First-principles data

Calculations on orthorhombic Ba2MgBiAs [Cmc21] with r2SCAN+rVV10 and r2SCAN yield an electron polaron coupling constant α of 0.527, a polaronic binding energy of a conduction electron of 9.8 meV, a conduction-band polaron mass of 0.19 m0, a Fröhlich coupling constant α for holes of 0.879, a hole polaron stabilization energy of 16 meV and an effective mass of the hole polaron of 0.41 m0.
Calculations on cubic Laves phase PuNi2 [Fd-3m] with r2SCAN yield a Drude plasma frequency of 1.48 eV, a root-mean-square Fermi velocity of 1.75 ×10⁵ m/s and a product of electrical resistivity ρ and carrier mean free path λ of 44.2 ×10⁻¹⁶ Ω m².